Calculated properties

In experiments on Ga2Te5 (tetragonal, I4/m), the density is 5.85 g/cm³. When Ga2Te5 in C2/m is calculated with r2SCAN+rVV10, the modulus of elasticity in shear is 14.2 GPa, the Young's modulus is 34.8 GPa, the transverse contraction ratio is 0.23, the mass density is 5.76 g/cm³, the bulk modulus B is 19.1 GPa and the elastic anisotropy index Aᵁ is 1.3.
When Na2CuSbS4 in I-4 is calculated with DFT-r2SCAN, the modulus of elasticity in shear is 9 GPa and the Young's modulus is 25 GPa.
We ran DFT-r2SCAN on Ga3Pt12Mo in P4/mmm and found that its modulus of elasticity in shear is 81.9 GPa, its Young's modulus is 221 GPa, its transverse contraction ratio is 0.35, its mass density is 18.3 g/cm³, its bulk modulus B is 243 GPa and its elastic anisotropy index Aᵁ is 0.14.
When WMg2BaN4 in I-42m is calculated with DFT-r2SCAN, the modulus of elasticity in shear is 52 GPa and the Young's modulus is 134 GPa.